{"compound": "Ca2AlSbO6 (001) surface", "space_group": "P21/c", "system": "terminated by 2 O, with AlSb beneath and, on the other side, Ca2O2-terminated, with 2 O beneath", "method": "DFT-r2SCAN", "mean surface energy [J/m²]": 1.50, "filled surface states above valence top [eV]": 0.52, "empty surface states below conduction bottom [eV]": 1.65, "mean tensile surface stress averaged over directions [N/m]": 2.3}
{"compound": "Co2PaOsO8", "space_group": "Cmmm", "method": "r2SCAN+U", "largest spin moment within a sphere [μB]": 2.52}
{"compound": "La2Mg5", "space_group": "Ibam", "method": "DFT-r2SCAN", "field gradient Vzz (La) [×10²¹ V/m²]": -4.62, "field gradient's asymmetry (La)": 0.50, "quadrupole coupling size (La) [MHz]": 23.0, "highest NQR line (La) [MHz]": 4.81}
{"compound": "ordered In0.25Ga1.75O3", "space_group": "P-1", "method": "DFT-r2SCAN", "vibrational free energy (50 K) [meV/atom]": 71, "vibrational free energy (100 K) [meV/atom]": 70, "vibrational free energy (200 K) [meV/atom]": 63, "vibrational free energy (298 K) [meV/atom]": 48, "vibrational free energy (600 K) [meV/atom]": -32, "vibrational free energy (1000 K) [meV/atom]": -193}